[r2SCAN] Cu2BaS2 (space group I41/amd, no. 141): total (electronic + ionic) dielectric constant = 11.6
[r2SCAN] CuCs5O2Te (space group P4/mmm, no. 123), P = 0.5 GPa (remark: doubtful): total (electronic + ionic) dielectric constant = 9.7
[PBEsol] NbFr2OF5 (space group I4mm, no. 107), under uniaxial strain of -4.5% in the [100] direction, other dimensions fixed: total (electronic + ionic) dielectric constant = 6.8
[r2SCAN] BaTiAs2O8 (space group C2/m, no. 12): total (electronic + ionic) dielectric constant = 16.7
[r2SCAN] HfCs2O3 (space group Cmce, no. 64): total (electronic + ionic) dielectric constant = 9.6
[PBEsol] Na2KBP2 (space group I4/mmm, no. 139): total (electronic + ionic) dielectric constant = 12.2
[r2SCAN] trilithium heptaphosphide (Li3P7) (space group P212121, no. 19): total (electronic + ionic) dielectric constant = 9.8
[PBE] KF (space group Fm-3m): total (electronic + ionic) dielectric constant = 6.5 [experiment: static permittivity 5.5 (table mostly at 300 K)]